Calculated properties

Compound; Space group; Functional; Result
YHBrI; P-3m1; PET-MAD-S 1.6+D3(BJ) (machine-learned potential); "volume of the unit cell (8 atoms) 193.3 Å³; volume per atom 24.16 Å³"
TaMgO3; Pbcn, orthorhombic; DFT (r2SCAN); "volume of the unit cell 880.8 Å³; number of atoms in the cell 80"
AlAuTi; F-43m, cubic; EAM (force field); "volume of the unit cell (12 atoms) 249.0 Å³; volume per atom 20.75 Å³"
CeBaN2; P63/mmc, hexagonal; DFT (r2SCAN); volume of the unit cell (Z = 2) 147.4 Å³